Q: What does DFT (r2SCAN) give for CsSbTeO<sub>6</sub> (space group P312)?
A: The m<sub>e</sub>* is 0.51 mₑ.

Task: estimate the DFT-PBEsol result for CaBi<sub>2</sub>O<sub>6</sub> (space group P-31m) ((10-10) plane strained biaxially by -0.5%).
Answer: m<sub>e</sub>* 0.33 mₑ